{"compound": "Mo3Rh2Co", "space_group": "P-6m2", "method": "mBEEF", "unit-cell volume (6 atoms) [Å³]": 83.03, "volume per atom [Å³]": 13.84}
{"compound": "orthorhombic TmNi2BSi", "space_group": "Cmcm", "method": "PBE", "unit cell volume (20 atoms) [Å³]": 269.8}
{"compound": "tetragonal Sc2NiZn", "space_group": "P4/mmm", "method": "PBEsol", "conventional cell volume (Z = 1) [Å³]": 66.38}
{"compound": "monoclinic Fe3Co3PtNi5", "space_group": "Pm", "method": "PET-OMat-S (machine-learned potential)", "conventional cell volume (12 atoms) [Å³]": 137.9}
{"compound": "monoclinic SrAu2AgZn2", "space_group": "C2/m", "method": "PET-OMat-S (machine-learned potential)", "cell volume (Z = 2) [Å³]": 255.1, "volume per atom [Å³]": 21.26}
{"compound": "MgThN2", "space_group": "R-3m", "method": "r²SCAN+rVV10", "unit cell volume (hexagonal axes, Z = 3) [Å³]": 175.9}
{"compound": "tetragonal BaSrLa2Cu2B2O10", "space_group": "P4", "method": "r2SCAN", "volume of the conventional unit cell (18 atoms) [Å³]": 230.7, "volume per atom [Å³]": 12.81}
{"compound": "monoclinic Bi2Se3", "space_group": "C2/m", "method": "HSE06+D3", "unit cell volume (10 atoms) [Å³]": 291.6}
{"compound": "BaHf6Ta2Sb4S24", "space_group": "P1", "method": "r2SCAN", "unit cell volume (Z = 1) [Å³]": 949.8}
{"compound": "NiPd5Tl2H", "space_group": "P4/mmm", "method": "PBEsol", "conventional cell volume [Å³]": 127.5, "number of formula units Z": 1}
{"compound": "cubic Ni3PdZn4As4", "space_group": "P-43m", "method": "r2SCAN", "cell volume V (12 atoms) [Å³]": 185.3}
{"compound": "rhombohedral Zr2Pt2GeSi", "space_group": "R3m", "method": "PET-OMat-S+D3(BJ) (machine-learned potential)", "cell volume V (hexagonal axes, 18 atoms) [Å³]": 341.5}
{"compound": "wurtzite GaP", "method": "GFN1-xTB (tight binding)", "unit cell volume (4 atoms) [Å³]": 90.16}
{"compound": "tetragonal TbOCl", "space_group": "P4/nmm", "method": "PBE", "unit-cell volume [Å³]": 104.3, "number of atoms in the cell": 6}
{"compound": "tetragonal RbSrInP2", "space_group": "P-4m2", "method": "PBE", "cell volume V [Å³]": 187.8, "number of atoms in the cell": 5}
{"compound": "tetragonal CaPd2Si2", "space_group": "I4/mmm", "method": "PET-OMAD-S (machine-learned potential)", "conventional cell volume (10 atoms) [Å³]": 170.1, "volume per atom [Å³]": 17.01}
{"compound": "hexagonal BaTl2", "space_group": "P6_3/mmc", "method": "RPBE", "unit cell volume [Å³]": 228.8, "number of atoms in the cell": 6}
{"compound": "BaPbF6", "space_group": "R-3m", "method": "WC", "conventional cell volume (hexagonal axes) [Å³]": 383.8, "number of formula units Z": 3}
{"compound": "Ti3NiBi", "space_group": "P21/m", "method": "r2SCAN", "unit cell volume (Z = 2) [Å³]": 179.8}
{"compound": "tetragonal MgLa2GaN", "space_group": "P4/mmm", "method": "AM05", "unit cell volume [Å³]": 111.9, "number of atoms in the cell": 5, "volume per atom [Å³]": 22.37}
{"compound": "BiSbTe3", "space_group": "R3m", "method": "LDA", "unit cell volume (hexagonal axes) [Å³]": 483.7, "number of formula units Z": 3}
{"compound": "rhombohedral Ti3Nb2Al2", "space_group": "R-3m", "method": "r2SCAN", "cell volume V (hexagonal axes) [Å³]": 356.0, "number of formula units Z": 3, "volume per atom [Å³]": 16.95}
{"compound": "cubic Cs2AgCuBr6", "space_group": "Fm-3m", "method": "r²SCAN+rVV10", "conventional cell volume (40 atoms) [Å³]": 1169, "volume per atom [Å³]": 29.23}
{"compound": "PbSrRu2O6", "space_group": "Amm2", "method": "PBEsol", "unit cell volume [Å³]": 240.4, "number of formula units Z": 2, "volume per atom [Å³]": 12.02}